r²SCAN shifted to the HSE06 gap gives TlPm(SeO4)2 in C2/m a refractive index at long wavelengths of 1.71, an electronic permittivity of 2.93, a refractive index at 589 nm of 1.74, a birefringence at long wavelengths of 0.041, a birefringence at 589 nm of 0.043 and a Abbe number of 40.